We ran r2SCAN+rVV10 on HfZrAsTe in R3m, No. 160 and found that its volume of the unit cell (hexagonal axes) is 263.6 Å³ and its number of atoms in the cell is 12. We ran HISS on Ag2SnGeSi2P6 in P1, No. 1 and found that its volume of the unit cell is 248.6 Å³ and its number of formula units Z is 1. When ordered TiGa0.5Al1.5 in R-3m, No. 166 is calculated with PET-MAD-S 1.6 (machine-learned potential), the volume of the unit cell (hexagonal axes) is 279.6 Å³, the number of atoms in the cell is 18 and the volume per atom is 15.54 Å³. We ran r2SCAN on YPd4Pt in C2/m, No. 12 and found that its volume of the unit cell (Z = 2) is 197.9 Å³. We ran r2SCAN on Ti6Pd5Zn in Cmmm and found that its volume of the unit cell is 370.3 Å³ and its number of atoms in the cell is 24. We ran HSE06+D3 on BaCd2I6 in P-3m1, No. 164 and found that its volume of the unit cell (9 atoms) is 340.9 Å³. When K4BeO3 in P-1, No. 2 is calculated with r2SCAN, the volume of the unit cell (16 atoms) is 282.6 Å³ and the volume per atom is 17.66 Å³. We ran r2SCAN+rVV10 on KYHfTiO6 in P21/c, No. 14 and found that its volume of the unit cell (Z = 4) is 520.0 Å³. We ran r2SCAN on Be6PN3 in Ia-3, No. 206 and found that its volume of the unit cell (80 atoms) is 694.4 Å³. We ran PBEsol on Li2AcAlTeSe2S in P1, No. 1 and found that its volume of the unit cell is 188.6 Å³ and its number of formula units Z is 1. We ran r2SCAN on LuBiF6 in P21/m, No. 11 and found that its volume of the unit cell is 205.6 Å³ and its number of formula units Z is 2. We ran r2SCAN on Ti2PbO2 in I4/mmm, No. 139 and found that its volume of the unit cell (10 atoms) is 148.2 Å³. We ran SevenNet-l3i5 (machine-learned potential) on BaSrTiSnO6 in F-43m, No. 216 and found that its volume of the unit cell is 539.7 Å³ and its number of atoms in the cell is 40. We ran r2SCAN on Pb3Se4 in Pbam, No. 55 and found that its volume of the unit cell (14 atoms) is 428.7 Å³ and its volume per atom is 30.62 Å³. When LaNb(PO4)2(SO4) in Cc, No. 9 is calculated with r2SCAN, the volume of the unit cell is 1078 Å³, the number of atoms in the cell is 68 and the volume per atom is 15.86 Å³. When A15 triniobium tin in Pm-3n, No. 223 is calculated with LDA, the volume of the unit cell is 141.4 Å³, the number of atoms in the cell is 8 and the volume per atom is 17.68 Å³. We ran AM05 on TaTi2Al6 in C222, No. 21 and found that its volume of the unit cell is 295.7 Å³, its number of formula units Z is 2 and its volume per atom is 16.43 Å³. We ran r2SCAN on LuHf3Ti2 in P-62m, No. 189 and found that its volume of the unit cell (Z = 1) is 128.9 Å³ and its volume per atom is 21.48 Å³. When Sn3Se2S4 in Cm, No. 8 is calculated with rev-vdW-DF2, the volume of the unit cell (36 atoms) is 868.4 Å³. When tristrontium tungstate (Sr3WO6) in Fm-3m, No. 225 is calculated with PBEsol, the volume of the unit cell is 609.0 Å³, the number of formula units Z is 4 and the volume per atom is 15.22 Å³. When Sc2TaC2 in P-3m1, No. 164 is calculated with r2SCAN+D4, the volume of the unit cell is 71.60 Å³ and the number of atoms in the cell is 5. When Ce5Rh4 in Pnma, No. 62 is calculated with r2SCAN, the volume of the unit cell (36 atoms) is 830.5 Å³ and the volume per atom is 23.07 Å³. When Ag8Zn4In in P-43m, No. 215 is calculated with r2SCAN, the volume of the unit cell (52 atoms) is 877.8 Å³. We ran PBEsol on Nb2TaMo6 in C2/m, No. 12 and found that its volume of the unit cell is 287.6 Å³ and its number of atoms in the cell is 18. We ran r2SCAN+rVV10 on Mg3In2Se6 in R3, No. 146 and found that its volume of the unit cell (hexagonal axes, 33 atoms) is 913.1 Å³. When ordered ZnTe0.25S0.75 in I-42m, No. 121 is calculated with r2SCAN, the volume of the unit cell is 345.6 Å³ and the number of atoms in the cell is 16. When ordered K0.5Li1.5Te in P4/nmm, No. 129 is calculated with r2SCAN, the volume of the unit cell is 317.9 Å³ and the number of atoms in the cell is 12. When CuCd2InSe4 in Cm, No. 8 is calculated with r2SCAN, the volume of the unit cell (Z = 2) is 427.9 Å³. When InSnI3 in R3c, No. 161 is calculated with r2SCAN, the volume of the unit cell (hexagonal axes) is 1370 Å³ and the number of formula units Z is 6. We ran WC on HfTiTaN3 in P3m1, No. 156 and found that its volume of the unit cell is 63.00 Å³ and its number of formula units Z is 1. We ran PBE on zircon (ZrSiO4) and found that its volume of the unit cell (24 atoms) is 268.6 Å³. When Ca2AuP in Fm-3m, No. 225 is calculated with PBEsol, the volume of the unit cell (16 atoms) is 350.5 Å³.